First-principles data

compound; symmetry; theory; unit-cell volume [Å³]; number of formula units Z; volume per atom [Å³]
V2Au2Al3Ga; Fmmm; r2SCAN; 476.2; 4; 14.88